DFT (PBEsol) gives trigonal Cu2InPd3 (P-3m1, trigonal) a volume of 15 Å³ per atom.
hybrid DFT (HSE06) predicts that the N_O-Vac_O complex in monoclinic zirconia (P21/c, monoclinic) (remark: the host may rearrange around N_O–v_O(+7); N_O–v_O(+7) may not be converged; N_O–v_O(+6) may not be converged) has a transition level above valence band (+7/+6) of 0.64 eV and a transition level below conduction band (+7/+6) of 4.57 eV.
r²SCAN+rVV10 gives P-6m2 MoP(0001) on P6222 NbGe2(0001) a work of separation of 4.76 J/m², a shortest distance across of 2.46 Å and a contact potential of -0.07 eV.
HSE06+SOC predicts that holes in K3SbS4 (Cmc21) has a Seebeck coefficient at 300 K (doping 1e+18 per cm³) of 609 μV/K, a Seebeck coefficient at 300 K (doping 1e+19 per cm³) of 413 μV/K, a Seebeck coefficient at 300 K (doping 1e+20 per cm³) of 233 μV/K and a Seebeck coefficient at 300 K (doping 1e+21 per cm³) of 96 μV/K.
r²SCAN+rVV10 predicts that chalcopyrite SnCdSb2 has a wavelength (dip in reflectance) of 600 nm and a reflectance (dip in reflectance) of 36 %.
r²SCAN+rVV10 gives amorphous Hf0.71La0.23Al0.06O1.01N0.57 (remark: a learned potential made the glass) a density of 8.548 g/cm³, a Young's modulus of 131.696 GPa, a mean coordination of the cations of 5.919, a mean bond length of 2.218 Å and a formation energy of -2.950 eV/atom.
DFT (r2SCAN) predicts that orthorhombic ordered Sr0.5Ca1.5Sn (Pmc21, orthorhombic) has a static dielectric constant of 24.
DFT (r2SCAN) predicts that orthorhombic GaRuMg (Amm2, orthorhombic) has a density of states within about 0.2 eV of the Fermi level of 0.339 states/eV per atom.
DFT (r2SCAN) gives Ba2PtSn3 (Fmmm) an interband ε2 (3 eV) of 12 and an interband ε2 (5 eV) of 5.8.
r²SCAN+rVV10 gives orthorhombic Bi2MgSrBa (Cmc21, orthorhombic) a rms displacement at 298 K (Ba, a) of 0.116 Å, a rms displacement at 298 K (Ba, b) of 0.112 Å, a rms displacement at 298 K (Ba, c) of 0.170 Å, a rms displacement at 298 K (Sr, a) of 0.107 Å, a rms displacement at 298 K (Sr, b) of 0.133 Å and a rms displacement at 298 K (Sr, c) of 0.104 Å.
DFT (r2SCAN) predicts that tetragonal Zn2Au2Mg (I4/mmm, tetragonal) has a field gradient Vzz (Mg) of 1.69 ×10²¹ V/m², a field gradient's asymmetry (Mg) of 0.00, a quadrupole coupling size (Mg) of 8.15 MHz, a highest NQR line (Mg) of 2.45 MHz, a field gradient Vzz (Zn) of -0.83 ×10²¹ V/m² and a field gradient's asymmetry (Zn) of 0.00.
r²SCAN+U predicts that BaMnGaF7 (C2/c) has an electron density of states mass of 0.40 m_e, an effective density of conduction states at 300 K of 6.4e+18 per cm³, a distance to the next conduction band of its spin of 0.55 eV, a distance to the conduction bottom of the other spin of 0.03 eV, a hole density of states mass of 15 m_e and an effective density of valence states at 300 K of 1.4e+21 per cm³.